Calculated properties

* orthorhombic LuSeBr (space group Pmmn, No. 59): r²SCAN+D4 crystallographic density Dx 6.24 g/cm³, E_hull (compound itself excluded from the hull) -2 meV atom⁻¹
* alpha-titanium(II) oxide: r²SCAN crystallographic density Dx 4.95 g/cm³, E_coh 6.51 eV/atom, total DOS at the Fermi energy 0.118 per eV per atom [experimental value: density = 4.93 g/cm³ (α, monoclinic, theoretical density); TiO (phase not stated): cohesive energy = 1238.8 kJ/mol (enthalpy of atomisation at 298.15 K)]
* LuRhIn5 (space group P4/mmm): r²SCAN magnetization M 0.0 μB/atom
* Lu2MnS4 thiospinel, neutral Lu vacancy, 28 atoms/cell: GGA-PBEsol cell spin magnetic moment 17 μB, largest local magnetic moment (spin contribution) 4.057 μB
* orthorhombic Pt2CuB (space group Cmcm, No. 63): linear response in r²SCAN λep 0.27
* tetragonal BaBe2Si2 (space group I4/mmm, No. 139): r²SCAN photon-energy span of the hyperbolic band 0.00 eV, C* value in CIELAB colour space 7, L* value 71, redness (a*) 2, CIE 1976 colour parameter b* -7, lowest of the three principal plasma energies 2.30 eV
* HfO2 (hafnium dioxide), atomically thin sheet: HSE theoretical Eg 6.7 eV
* trigonal AlHS (space group P3m1, No. 156): derived from a calculation of effective masses (r²SCAN on HSE06+D3's structure, without spin-orbit coupling) r²SCAN mean in-plane hole mass 3.36 m_e
* monoclinic Sc4O4(OH)3F (space group Pm, No. 6): r²SCAN crystallographic density Dx 3.27 g/cm³, E_hull (compound itself excluded from the hull) 22 meV atom⁻¹, E_coh 5.97 eV/atom
* trigonal GaAl5N6 (space group P31m, No. 157), C replacing N (site 2 of 3), x_C = 16.7%: WC cell spin magnetic moment 0.999 μB, largest local magnetic moment (spin contribution) 0.306 μB
* tetragonal La2SnSbTe2 (space group P-4m2, No. 115): r²SCAN crystallographic density Dx 6.76 g/cm³, E_hull (compound itself excluded from the hull) 44 meV atom⁻¹, E_coh 4.41 eV/atom, total DOS at the Fermi energy 0.49 per eV per atom
* half-Heusler yttrium platinum bismuth: GGA-PBEsol theoretical Eg 0.0 eV
* rock-salt RbCl (space group Fm-3m): r²SCAN+rVV10 compression modulus 19 GPa [experimental value: bulk modulus = 15.6 GPa (ultrasonic)]
* tetragonal Ag2HgSnS4 (space group I-42m, No. 121): GGA-PBE crystallographic density Dx 5.42 g/cm³, E_hull (compound itself excluded from the hull) -12 meV atom⁻¹, E_coh 2.81 eV/atom, total DOS at the Fermi energy 0.005 per eV per atom [experimental value: Ag2HgSnS4 (orthorhombic): density = 5.774 g/cm³ (calculated from lattice parameters, X-ray)]
* Hf4Se3S5 (space group Cm), sheet, 2 layers: SevenNet-0+D3(BJ) (machine-learned potential) cleavage energy 0.4 J m-2
* orthorhombic ZrIBr (space group Pnma, No. 62): r²SCAN, averaged at 300 K ⟨mh*⟩ 0.99 m_e
* La3CBr5 (space group C2/c): r²SCAN+rVV10 compression modulus 40 GPa
* Cs3GdCu2S4 (space group R-3m): r²SCAN crystallographic density Dx 4.97 g/cm³, E_hull (compound itself excluded from the hull) 56 meV atom⁻¹, E_coh 3.88 eV/atom
* orthorhombic CaRhGe (space group Pnma, No. 62): GGA-PBEsol formation energy per atom -0.8 eV/atom
* tetragonal NbW2 (space group I4/mmm, No. 139): PET-OMAD-S (machine-learned potential) compression modulus 242 GPa
* monoclinic ordered PdSi0.5Ge0.5 (space group P2_1, No. 4): GGA-PBE formation energy per atom -0.4 eV/atom
* trigonal Ba3ZrTi2O9 (space group P-3m1, No. 164): r²SCAN+rVV10 theoretical Eg 2.6 eV
* CaHf2TaHg2 (space group P4/mmm): r²SCAN cell volume per atom 22 Å³ per atom
* rhombohedral PbGeF6 (space group R-3m, No. 166): r²SCAN+rVV10 formation energy per atom -2.7 eV/atom